Simulation summary

TiCuAl2 [P4/mmm]; PBEsol+DMFT; electronic specific heat coefficient C_el/T 4.780 mJ/(mol K²)
Mn3V2O8 [Cmce]; r2SCAN+U; lattice vibrational entropy at 50 K 13 J/(mol K); lattice vibrational entropy at 100 K 58 J/(mol K); lattice vibrational entropy at 200 K 165 J/(mol K); lattice vibrational entropy at 298 K 254 J/(mol K); lattice vibrational entropy at 600 K 447 J/(mol K); lattice vibrational entropy at 1000 K 604 J/(mol K)
EuZrAs2 [R-3m]; r2SCAN; convex hull distance ΔE_hull 0.0 meV/atom; cohesive energy 4.87 eV/atom; DOS(E_F) 0.45 per eV per atom; unrenormalised electronic heat capacity coefficient 4.20 mJ/(mol K²); ρ 6.89 g/cm3
Ag2LaCa4 [P21/m, No. 11]; r2SCAN; convex hull distance ΔE_hull 87 meV/atom; cohesive energy 2.68 eV/atom; DOS(E_F) 0.83 per eV per atom; unrenormalised electronic heat capacity coefficient 13.72 mJ/(mol K²); ρ 3.70 g/cm3
CuSiS2Se [C2/m, No. 12], +1.2% biaxial strain parallel to (001); PBEsol+DMFT; electronic specific heat coefficient C_el/T 8.830 mJ/(mol K²)
Ni3FeP4O16 [Pm, No. 6]; r2SCAN+U; convex hull distance ΔE_hull 117 meV/atom; DOS(E_F) 0.12 per eV per atom; unrenormalised electronic heat capacity coefficient 7.0 mJ/(mol K²); ρ 3.93 g/cm3
BiZr2As [R-3m, No. 166]; r2SCAN; convex hull distance ΔE_hull 101 meV/atom; cohesive energy 5.00 eV/atom; DOS(E_F) 0.41 per eV per atom; unrenormalised electronic heat capacity coefficient 3.84 mJ/(mol K²); ρ 8.30 g/cm3; formation energy per atom including spin-orbit coupling -0.856 eV/atom
NiCo2 [Pnma, No. 62]; r2SCAN; convex hull distance ΔE_hull 23 meV/atom; cohesive energy 4.70 eV/atom; DOS(E_F) 0.84 per eV per atom; unrenormalised electronic heat capacity coefficient 5.94 mJ/(mol K²); ρ 9.15 g/cm3
Ni2PtCo7 [P3m1, No. 156]; PBEsol+DMFT; electronic specific heat coefficient C_el/T 188.3 mJ/(mol K²)
AgCu4Ca [F-43m, No. 216]; r2SCAN; convex hull distance ΔE_hull 24 meV/atom; cohesive energy 3.53 eV/atom; DOS(E_F) 0.45 per eV per atom; unrenormalised electronic heat capacity coefficient 6.36 mJ/(mol K²); ρ 7.44 g/cm3
BaCaP4O12 [P21/c]; r2SCAN; lattice vibrational entropy at 50 K 31 J/(mol K); lattice vibrational entropy at 100 K 92 J/(mol K); lattice vibrational entropy at 200 K 214 J/(mol K); lattice vibrational entropy at 298 K 317 J/(mol K); lattice vibrational entropy at 600 K 554 J/(mol K); lattice vibrational entropy at 1000 K 760 J/(mol K)
thallium indium disulfide (TlInS2) [R-3m, No. 166]; r2SCAN; lattice vibrational entropy at 50 K 34.0 J/(mol K); lattice vibrational entropy at 100 K 72.8 J/(mol K); lattice vibrational entropy at 200 K 128.4 J/(mol K); lattice vibrational entropy at 298 K 165.6 J/(mol K); lattice vibrational entropy at 600 K 233.2 J/(mol K); lattice vibrational entropy at 1000 K 284.0 J/(mol K)
Ti2Pt3 [Fmmm]; PBEsol+DMFT; electronic specific heat coefficient C_el/T 8.080 mJ/(mol K²)
Ti5Cu2S10 [P-1, No. 2]; r2SCAN; convex hull distance ΔE_hull 45 meV/atom; cohesive energy 4.91 eV/atom; DOS(E_F) 0.45 per eV per atom; unrenormalised electronic heat capacity coefficient 18.2 mJ/(mol K²); ρ 3.86 g/cm3
Sn5InMg6 [Immm, No. 71]; r2SCAN; convex hull distance ΔE_hull 104 meV/atom; cohesive energy 2.50 eV/atom; DOS(E_F) 0.32 per eV per atom; unrenormalised electronic heat capacity coefficient 9.1 mJ/(mol K²); ρ 5.06 g/cm3; formation energy per atom including spin-orbit coupling -0.090 eV/atom
amorphous silicon boron oxynitride (B/(Si+B) = 0.28, N/(N+O) = 0.51); r2SCAN+rVV10 (remark: a learned potential made the glass); vibrational entropy at room temperature 1.35 k_B per atom; ZPE 116 meV/atom